{"compound": "CuAcO2", "space_group": "Pnma", "method": "r²SCAN+rVV10", "magnetic moment [μB per formula unit]": 0.00}
{"compound": "IrMn2Si", "space_group": "F-43m, #216", "method": "r2SCAN meta-GGA", "magnetic moment [μB/formula unit]": 0.00}
{"compound": "BaCu", "space_group": "P63/mmc, #194", "method": "r2SCAN meta-GGA", "total magnetic moment [μB/formula unit]": 0.00}
{"compound": "BrCl2InRb2", "space_group": "Immm, #71", "method": "r2SCAN meta-GGA", "magnetic moment [μB per formula unit]": 0.00}